DFT results

r2SCAN predicts that Rb2ZnO2 in Cmcm has a volumetric mass density of 4.17 g/cc, a formation energy ΔEcp relative to the most competing phases of 82 meV atom⁻¹ and an E_coh per atom of 3.08 eV atom⁻¹.